{"formula": "hexagonal LiZn3", "sg": "P63/mmc, #194", "xc": "DFT (PBEsol)", "mean linear thermal expansion coefficient at 300 K [10⁻⁶/K]": 23.53, "mean Grüneisen parameter at 300 K": 1.789, "heat capacity at constant pressure at 300 K [J/(mol K)]": 95.32, "entropy at 298.15 K [J/(mol K)]": 129.16}